r²SCAN predicts that Sr₅Mg₂In (Pbam, no. 55) has a mean net atomic charge of Sr from Bader analysis of 1.10 e, a mean net atomic charge of Mg from Bader analysis of -1.58 e and a mean net atomic charge of In from Bader analysis of -2.32 e.